Computed values

- Cs4PtO4 in I4/m: PBEsol ΔH$_f$ -1.1 eV/atom
- TaNiCa$_2$O$_6$ in P2$_1$/m: r²SCAN+U mean atoms-in-molecules (AIM) charge on Ca 1.61 e, mean atoms-in-molecules (AIM) charge on Ni 1.46 e, mean atoms-in-molecules (AIM) charge on Ta 2.96 e, mean atoms-in-molecules (AIM) charge on O -1.27 e
- InPdY$_2$ in P4/mmm: r2SCAN optical dielectric constant (real part, 633 nm) -0.24, imaginary part of the dielectric function at 633 nm 12
- CdIn2Se4 in I-42m: PBEsol wavenumber of the lowest-lying optical phonon at the Brillouin zone centre (negative if imaginary) 55.26 cm⁻¹
- Sr2FeOsO6 in Fm-3m: HSE06 theoretical minimum vertical gap between the valence and conduction bands 2.15 eV
- Ga$_2$Au$_2$Mg$_2$Ba in R$\bar{3}$m: r2SCAN imaginary dielectric function ε$_2$ (interband only) at 3 eV 9.3, imaginary dielectric function ε$_2$ (interband only) at 5 eV 5.9
- CdZn7Se8 in F-43m: r2SCAN (remark: signs depend on the cell's orientation) lattice-mediated part of the Pockels coefficient r$_{41}$ 0.31 pm/V
- UKSe$_4$ in C2/m: r²SCAN+rVV10 magnetic moment per atom 0.0 μ_B/atom
- Ca4AgGa3 in Pmm2: r2SCAN imaginary dielectric function ε$_2$ (interband only) at 3 eV 5.6, imaginary dielectric function ε$_2$ (interband only) at 5 eV 5.0
- Al$_5$Mo$_3$Ti$_2$ in Pmmm: r2SCAN theoretical E$_g$ 0.0 eV
- ScLa$_3$Se$_4$ in Cmmm: r²SCAN+rVV10 shear modulus 33.2 GPa, Young's modulus of elasticity 87.2 GPa, negative ratio of transverse to axial strain 0.31, mass density 6.17 g/cm^3, bulk modulus of elasticity 77.8 GPa, universal anisotropy factor A$_U$ 4.2
- Ta2VFe3 in R-3m: LDA (remark: doubtful) wavenumber of the lowest-lying optical phonon at the Brillouin zone centre (negative if imaginary) 113.3 cm⁻¹
- Ir$_3$Nb$_2$Mg in P4/mmm: PBEsol wavenumber of the lowest-lying optical phonon at the Brillouin zone centre (negative if imaginary) 76.01 cm⁻¹
- In$_2$Cd$_4$AsPN$_8$ in Pm: HSE06 mean bond length between the Cd site and its 4 nearest neighbours 2.254 Å
- a-Si$_{0.39}$Ca$_{0.37}$B$_{0.24}$O$_{1.51}$: r²SCAN+rVV10 (remark: a learned potential made the glass) harmonic specific heat at 500 K 0.960 J/(g K), harmonic specific heat at 600 K 1.02 J/(g K)
- NSe2Cl3 in P21/c: r²SCAN+rVV10 energy above the convex hull 266 meV/atom, cohesive energy of the solid 2.43 eV/atom, mass density 3.12 g/cm^3
- cotunnite (PbCl$_2$) in Pnma, [010]–[100] shear strain: +0.75%: DSH theoretical E$_g$ 5.6 eV; vs experiment: unstrained PbCl2 (orthorhombic, Pnma): band gap 4.86 eV (5 K, from n=1 and n=2 excitons, assumed hydrogenic, exciton series)
- PaH$_2$P$_2$O$_6$ in P$\bar{3}$m1: r²SCAN+rVV10 P 3p orbital occupancy per atom 1.4, centre of gravity of the occupied P 3p states with respect to the top of the valence band -8.61 eV, O 2p orbital occupancy per atom 4.8, centre of gravity of the occupied O 2p states with respect to the top of the valence band -6.03 eV
- Li4MnAlO6 in C2: r²SCAN+U absolute value of the nuclear quadrupole coupling constant of aluminum 0.883 MHz, highest pure quadrupole resonance frequency of aluminum 0.253 MHz
- InSbS4 in Imma: r2SCAN energy separation between the two highest valence bands 0.17 eV
- HgPdTl$_2$Cl$_6$ in C2/m, [001]–[010] shear strain: +1.5%: PBEsol wavenumber of the lowest-lying optical phonon at the Brillouin zone centre (negative if imaginary) 24.12 cm⁻¹, average ε$_∞$ 4.601, orientationally averaged refractive index in the long-wavelength limit 2.145
- film of HfN (100) on MgF$_2$ (100): r²SCAN+rVV10 minimum distance across the interface d$_{min}$ 2.12 Å, interface dipole barrier -1.42 eV
- ordered Sc$_2$S$_{0.5}$Te$_{2.5}$ in C2/m: BEEF-vdW (remark: doubtful: it includes the strain energy of another functional's geometry) ΔH$_f$ -1.2 eV/atom
- BiAgKCl$_6$ in C2: r²SCAN+rVV10 energy above the convex hull 47 meV/atom, cohesive energy of the solid 2.85 eV/atom, mass density 3.49 g/cm^3, formation enthalpy with spin-orbit coupling -1.188 eV/atom
- C13H20BrNO4 in P-1: r²SCAN+rVV10 energy separation between the two highest valence bands 0.07 eV
- ordered AlP$_{0.8}$As$_{0.2}$ in Imm2: PBEsol compression modulus 84 GPa
- Ir$_5$Hf$_3$B$_2$ in P4/mbm, p-type conduction: HSE06 + SOC maximum S²σ/τ at 300 K 0.00018 ×10¹⁰ W/(m K² s)
- RuCoSi$_2$ in P4/mmm: r2SCAN compression modulus 252 GPa
- GaZn$_4$La$_2$Si$_3$ in P$\bar{4}$m2: r2SCAN shear modulus 49.7 GPa, Young's modulus of elasticity 125 GPa, negative ratio of transverse to axial strain 0.26, mass density 6.10 g/cm^3, bulk modulus of elasticity 85.3 GPa, universal anisotropy factor A$_U$ 0.34
- CdPbCaBr$_6$ in P$\bar{3}$1c: r²SCAN+rVV10 theoretical E$_g$ 3.4 eV
- Fe$_5$Si$_3$O$_{12}$ in Cc: r²SCAN+U and HSE06 single-crystal elastic constant C44 77.2 GPa, single-crystal elastic constant C55 61.8 GPa, single-crystal elastic constant C66 61.4 GPa, single-crystal elastic constant C15 1.2 GPa, single-crystal elastic constant C25 1.1 GPa, single-crystal elastic constant C35 2.1 GPa
- Al$_4$CrHf in Pmma: r2SCAN worst-axis ρ$_{0λ}$ 40.7 ×10⁻¹⁶ Ω m²